| Crystal | Space group | Theory | Magnetic moment per atom [Bohr magnetons per atom] |
|---|---|---|---|
| ZrH | P4/nmm | PBEsol | 0.0 |